compound	method	result
fcc Cu(111) on top of tetragonal LuPO4(100)	r²SCAN+rVV10	minimum distance across the interface d_min 2.05 Å; interfacial dipole 0.52 eV
R-3m Bi(01-12) on Pmc21 AlGaN2(100) [wurtzite (11-20)]	r²SCAN+rVV10	minimum distance across the interface d_min 2.83 Å; interfacial dipole -0.555 eV
Pnma GeSe(100) on P3221 SiO2(10-11), fit 2	r²SCAN+rVV10	minimum distance across the interface d_min 1.81 Å
tetragonal CdZnTe2(001) [zincblende (100)] on top of tetragonal AgLaOS(001)	r²SCAN+rVV10	minimum distance across the interface d_min 2.23 Å